We ran DFT (r2SCAN) on CaZnGa (No. 12) and found that its width of hyperbolic range is 0.00 eV and its mean interband ε2 from 800 to 2500 nm is 26.